DFT results

AlB2N3 (space group P3m1, No. 156)
functional: rSCAN
volume of the conventional unit cell (Z = 1): 44.12 Å³

scandium arsenide (space group P63/mmc, No. 194)
functional: r2SCAN
cell volume V: 166.9 Å³
number of atoms in the cell: 8
volume per atom: 20.86 Å³

Eu2ZnGe2OS6 (space group P-421m, No. 113)
functional: r2SCAN
unit cell volume (Z = 2): 539.0 Å³
volume per atom: 22.46 Å³

titanium nitride
functional: LDA
volume of the unit cell: 72.84 Å³
number of formula units Z: 4
volume per atom: 9.106 Å³